At the r2SCAN level, cubic diindium trioxide shows a volume of the conventional unit cell (80 atoms) of 1048 Å³.

At the MACE-MPA-0 (machine-learned potential) level, Ag₅SbS₄ (C2/m) shows a volume of the conventional unit cell (Z = 2) of 412.3 Å³ and a volume per atom of 20.62 Å³.

At the r2SCAN level, dicesium cerium hexachloride (P3̄m1) shows a volume of the conventional unit cell (Z = 1) of 299.4 Å³ and a volume per atom of 33.27 Å³.

According to PBEsol, CoS (P4/nmm) has a volume of the conventional unit cell of 61.28 Å³ and a number of atoms in the cell of 4.

According to r2SCAN, Sn₂Ge₃Se₂Te₃ (R3m) has a volume of the conventional unit cell (hexagonal axes) of 844.3 Å³ and a number of formula units Z of 3.

At the r2SCAN level, CuZn2GaS4 (I-42m) shows a volume of the conventional unit cell (16 atoms) of 305.1 Å³ and a volume per atom of 19.07 Å³.

At the r²SCAN+rVV10 level, sodium gadolinium sulfide (R3̄m) shows a volume of the conventional unit cell (hexagonal axes) of 273.6 Å³ and a number of atoms in the cell of 12.

At the RPBE level, CdPbPSb (R3m) shows a volume of the conventional unit cell (hexagonal axes, Z = 3) of 419.5 Å³ and a volume per atom of 34.95 Å³.